Formula, Symmetry, Functional, Remark, Result
largely disordered Al3Pt on amorphous HfO2 with 7 O/nm² between them, -, r²SCAN, a learned potential made the glass; this method failed its lab check, effective work function 3.439 eV
Mg8Sn, "I4/mmm, No. 139", r²SCAN, -, bulk modulus 42 GPa